Ti2SeS2 (C2/m) by r2SCAN+rVV10 => magnetic moment per formula unit 0.00 μB